r²SCAN+D3(BJ) gives C12H12Cl4AgN2 in P-1 a unit cell volume of 355.2 Å³ and a number of formula units Z of 1.

rev-vdW-DF2 gives TaSiCSn in P3m1 a unit cell volume of 134.5 Å³ and a number of formula units Z of 2.

r²SCAN+rVV10 gives Sr3CaAg2O6 in Cm a unit cell volume (24 atoms) of 358.8 Å³.

DFT-PBE predicts that alpha-cesium chloride has a unit cell volume of 74.41 Å³, a number of atoms in the cell of 2 and a volume per atom of 37.21 Å³.

DFT-PBE predicts that triiron aluminide (Fe3Al) in Fm-3m has a unit cell volume of 189.1 Å³ and a number of formula units Z of 4.

PET-OMat-S+D3(BJ) (machine-learned potential) gives defect chalcopyrite zinc gallium selenide a unit cell volume of 332.7 Å³, a number of formula units Z of 2 and a volume per atom of 23.77 Å³.

PET-OMat-S (machine-learned potential) gives rock salt potassium fluoride a unit cell volume of 159.4 Å³ and a number of atoms in the cell of 8.

DFT (LDA) predicts that TaWAs4 in Cm has a unit cell volume (12 atoms) of 202.1 Å³ and a volume per atom of 16.84 Å³.

DFT-PBEsol predicts that In5Ni in P4/mmm has a unit cell volume (6 atoms) of 131.7 Å³ and a volume per atom of 21.96 Å³.

DFT (r2SCAN) predicts that BaPtSb in P63/mmc has a unit cell volume (Z = 4) of 357.8 Å³ and a volume per atom of 29.82 Å³.

hybrid DFT (HSE06) predicts that Cu2GeO3 in Cc has a unit cell volume (Z = 4) of 309.4 Å³.

r²SCAN+rVV10 predicts that Ta5Re3 in P4/mmm has a unit cell volume (Z = 1) of 131.8 Å³.

r²SCAN+D3(BJ) predicts that LiNCO in Cmcm has a unit cell volume (Z = 4) of 169.2 Å³.

PET-MAD-S 1.6+D3(BJ) (machine-learned potential) predicts that C2N2S4 in P21/c has a unit cell volume of 677.8 Å³ and a number of formula units Z of 4.

DFT (r2SCAN) gives Ta2NbPN in Cmcm a unit cell volume (Z = 4) of 273.0 Å³ and a volume per atom of 13.65 Å³.

MS2 predicts that cadmium diarsenide (CdAs2) in I4_122 has a unit cell volume (Z = 4) of 297.0 Å³ and a volume per atom of 24.75 Å³.